First-principles data

SrPtSb (P-6m2)
functional: DFT-PBEsol
formation energy: -0.93 eV atom⁻¹

Bi2OsNbHf4 (I4/mcm)
functional: DFT-r2SCAN
formation energy: -0.30 eV atom⁻¹

PbNa4Ge2S6 (C2)
functional: DFT-r2SCAN
formation energy: -1.00 eV atom⁻¹

Ga12OS11 (P321)
functional: HSE06+D3
formation energy: -0.81 eV atom⁻¹

AlTa4C3 MAX phase
functional: r2SCAN+rVV10
formation energy: -0.68 eV atom⁻¹

TaNi7P2 (I4/mmm)
functional: DFT-r2SCAN
formation energy: -0.43 eV atom⁻¹

Sc7Ag8PrBa16O32 (I4/mmm)
functional: DFT-r2SCAN
formation energy: -2.68 eV atom⁻¹

Sn3CuSr (I4mm)
functional: vdW-DF-C09
formation energy: -0.38 eV atom⁻¹

Ru3PaB (Pm-3m)
functional: DFT-r2SCAN
formation energy: -0.63 eV atom⁻¹

full-Heusler SnTiPd2
functional: r2SCAN+rVV10
formation energy: -0.63 eV atom⁻¹

Co6ZnGe (P4/mmm), spins ferromagnetic
functional: DFT-PBEsol
formation energy: -0.02 eV atom⁻¹

InBaP (Pnma)
functional: SevenNet-0 (machine-learned potential)
formation energy: -0.79 eV atom⁻¹

Co8VNbLu2 (P-4m2), 1 + 1 superlattice
functional: DFT-PBEsol
formation energy: -0.14 eV atom⁻¹

potassium blue bronze (Mo10K3O30)
functional: HSE06+D3
formation energy: -1.91 eV atom⁻¹

Pt3Se4 (C2/m)
functional: DFT-PBEsol
formation energy: -0.21 eV atom⁻¹

GaPt2Pd4 (P1)
functional: DFT-r2SCAN
formation energy: -0.29 eV atom⁻¹

Li3SrCuN2 (I41md)
functional: DFT-r2SCAN
formation energy: -0.49 eV atom⁻¹

LiCuV4O12 (C2)
functional: DFT-r2SCAN
formation energy: -2.20 eV atom⁻¹

AcLaLi2F8 (I-4)
functional: DFT-r2SCAN
formation energy: -4.03 eV atom⁻¹

Co2GaAl (P4/mmm)
functional: DFT-r2SCAN
formation energy: -0.36 eV atom⁻¹

LiScTe2 (P-3m1)
functional: DFT-r2SCAN
formation energy: -1.40 eV atom⁻¹

Ir4Zn3Si (I4/mmm)
functional: vdW-DF-cx
formation energy: -0.44 eV atom⁻¹

HgCr2S4 (Fd-3m)
functional: rVV10
formation energy: -0.59 eV atom⁻¹

Cr2WNd3B12 (Cmmm)
functional: DFT-r2SCAN
formation energy: -0.55 eV atom⁻¹